DFT results

compound & space group & method & unit cell volume [Å³] & number of atoms in the cell \\
\hline
VCr$_{2}$O$_{6}$ & C2/m, #12 & r2SCAN+U & 347.4 & 36 \\